Computed values

Task: estimate the r2SCAN with the coupling to phonons result for Sc6TlPbC2 [Fm-3m].
Answer: linear specific heat coefficient at the r2SCAN level 11.12 mJ/(mol K²)

Task: estimate the DFT (r2SCAN) result for Ti₃InN [Pm3̄m, No. 221].
Answer: calculated energy gap 0.00 eV

Q: What does hybrid DFT (HSE06) give for KNaAu₂O₄ [C2/m, No. 12]?
A: The Heyd–Scuseria–Ernzerhof (HSE06) bulk modulus B is 58 GPa, the elastic shear modulus μ at the HSE06 level is 24 GPa and the E (HSE06) is 63 GPa.

Q: What does DFT (r2SCAN) give for Mg₃Au₂ [P4/mbm, No. 127]?
A: The net spin moment is 0.00 Bohr magnetons per atom.

Task: estimate the r2SCAN, averaged at 300 K result for KMn2AsSe [I4mm].
Answer: avg. m_h* 0.48 m_0

Q: What does PET-MAD-S 1.6 (machine-learned potential) give for NbMo₃N₄ [P2/m, No. 10]?
A: The lowest optical-branch frequency at the BZ center (negative for an imaginary mode) is -216.6 1/cm.

Task: estimate the GFN1-xTB (tight binding) result for a sheet of MoSe2 (+1.5% biaxial strain in its plane).
Answer: calculated direct band gap 1.149 eV

Task: estimate the hybrid DFT (HSE06) result for CsRb₃Se₂ [Pmc2₁, No. 26].
Answer: calculated energy gap 2.82 eV